{"formula": "In₂GaN₃", "sg": "Cc, #9", "xc": "DFT-PBE", "volume of the conventional unit cell [Å³]": 348.0, "number of formula units Z": 4}
{"formula": "Cd₅BeSSe₅", "sg": "P3m1, #156", "xc": "PET-MAD-S 1.6 (machine-learned potential)", "cell volume V (12 atoms) [Å³]": 316.4, "volume per atom [Å³]": 26.37}
{"formula": "LuNbS6", "sg": "Pm", "xc": "SevenNet-l3i5+D3(BJ) (machine-learned potential)", "conventional cell volume [Å³]": 157.5, "number of atoms in the cell": 8}
{"formula": "hcp Y", "sg": "P6₃/mmc, #194", "xc": "DFT-r2SCAN", "cell volume V (2 atoms) [Å³]": 66.67, "volume per atom [Å³]": 33.34}